Computed values

Q: What does r²SCAN+rVV10 give for PtSe2 [R-3m]?
A: The unit-cell volume (hexagonal axes) is 203.8 Å³ and the number of formula units Z is 3.

Task: estimate the LDA result for BaAgPb6 [P4/mmm].
Answer: unit-cell volume (8 atoms) 254.2 Å³

Q: What does PBEsol give for Pb3Ge5 [P3m1]?
A: The unit-cell volume (Z = 1) is 225.4 Å³.

Q: What does PBEsol+D3 give for TePCl [P3m1]?
A: The conventional cell volume is 72.18 Å³, the number of formula units Z is 1 and the volume per atom is 24.06 Å³.

Q: What does r²SCAN give for HfInSeS [R3m]?
A: The cell volume (hexagonal axes, 12 atoms) is 299.5 Å³.

Q: What does r²SCAN+rVV10 give for Bi2Se2S [Pnma]?
A: The volume of the conventional unit cell is 540.8 Å³, the number of atoms in the cell is 20 and the volume per atom is 27.04 Å³.

Task: estimate the PET-OMAD-S (machine-learned potential) result for Nb2CSi [Pmc21].
Answer: conventional cell volume (Z = 2) 110.0 Å³

Task: estimate the r²SCAN result for MgGaAlO4 [Imma].
Answer: unit-cell volume (Z = 4) 277.2 Å³

Task: estimate the r²SCAN50 result for KLiTa2O6 [R3].
Answer: unit cell volume (hexagonal axes) 361.4 Å³ and number of formula units Z 3

Task: estimate the r²SCAN result for Ge(SO4)2 [R3].
Answer: cell volume V (hexagonal axes) 1197 Å³ and number of atoms in the cell 99

Q: What does PET-OMat-S (machine-learned potential) give for GaB5P6 [P31m]?
A: The unit cell volume (12 atoms) is 156.3 Å³.

Q: What does PET-MAD-S 1.6 (machine-learned potential) give for ordered TiTa0.5Nb0.5Ge2As2 [I4mm]?
A: The cell volume (24 atoms) is 404.5 Å³ and the volume per atom is 16.86 Å³.

Task: estimate the r²SCAN result for zinc-blende AlN.
Answer: unit cell volume 83.44 Å³, number of atoms in the cell 8 and volume per atom 10.43 Å³

Task: estimate the r²SCAN+rVV10 result for LaInCN2O2 [P3m1].
Answer: unit-cell volume 101.5 Å³ and number of atoms in the cell 7

Q: What does PET-OMat-S (machine-learned potential) give for Fe2PdMn [P3m1] (remark: not the ground state)?
A: The cell volume V is 49.51 Å³ and the number of atoms in the cell is 4.

Task: estimate the r²SCAN+U result for Co2FeV3(PO4)6 [P1].
Answer: cell volume (Z = 1) 429.1 Å³ and volume per atom 11.92 Å³

Task: estimate the r²SCAN+rVV10 result for NbAsO3 [P-1].
Answer: unit-cell volume (60 atoms) 923.4 Å³

Q: What does PET-OMAD-S (machine-learned potential) give for Ga5N2As3 [Imm2]?
A: The cell volume (Z = 2) is 348.0 Å³.

Task: estimate the HSE06 result for GaAl3AsP2Bi [Cm].
Answer: unit cell volume 377.4 Å³ and number of atoms in the cell 16

Task: estimate the vdW-DF-cx result for GaGe [F-43m].
Answer: unit-cell volume (8 atoms) 191.9 Å³

Task: estimate the SevenNet-l3i5 (machine-learned potential) result for HfAu2 [I4/mmm].
Answer: unit cell volume 112.9 Å³, number of atoms in the cell 6 and volume per atom 18.82 Å³

Task: estimate the r²SCAN+SOC result for RuAl2 [Cmcm].
Answer: volume of the conventional unit cell 165.0 Å³ and number of formula units Z 4

Task: estimate the PBE result for Cs2Te [Fm-3m].
Answer: unit cell volume 731.7 Å³ and number of atoms in the cell 12

Q: What does PET-OMAD-S (machine-learned potential) give for B2PN [Pmc21]?
A: The volume of the unit cell (Z = 2) is 68.79 Å³ and the volume per atom is 8.598 Å³.

Q: What does r²SCAN give for Mg2AgAlS4 [I-42m]?
A: The unit-cell volume (Z = 2) is 351.4 Å³.

Q: What does r²SCAN+rVV10 give for C12H16N2O5 [P-1]?
A: The unit cell volume (Z = 2) is 592.2 Å³.

Task: estimate the PBEsol result for HfSnSi2O8 [I-4m2].
Answer: unit cell volume (24 atoms) 257.3 Å³

Task: estimate the PET-OMAD-S (machine-learned potential) result for TiSnTe4 [Imma].
Answer: unit cell volume 714.5 Å³ and number of formula units Z 4

Q: What does MACE-MPA-0+D3(BJ) (machine-learned potential) give for WS2 [P63/mmc]?
A: The unit cell volume is 107.6 Å³ and the number of formula units Z is 2.

Q: What does r²SCAN+rVV10 give for HfOs [Pm-3m]?
A: The unit-cell volume is 33.82 Å³ and the number of atoms in the cell is 2.

Q: What does r²SCAN give for Ti2IrPdCu2Al2 [P-4m2]?
A: The unit cell volume is 112.6 Å³ and the number of atoms in the cell is 8.

Q: What does Hartree-Fock give for PbSiO3 [Pm-3m]?
A: The cell volume V is 50.89 Å³ and the number of formula units Z is 1.